| crystal | symmetry | theory | remark | result |
|---|---|---|---|---|
| BiIn3Se2Te4 | R3m | rev-vdW-DF2 | - | unit cell volume (hexagonal axes, 30 atoms) 897.2 Å³ |
| LiTi2As3 | P-4m2 | PET-OMat-S (machine-learned potential) | - | cell volume V 99.56 Å³; number of atoms in the cell 6 |
| Heusler VMn2Al | Fm-3m | PBEsol | doubtful | volume of the unit cell 189.2 Å³; number of atoms in the cell 16 |
| cubic perovskite calcium metastannate | - | r2SCAN | - | unit cell volume 65.13 Å³; number of formula units Z 1 |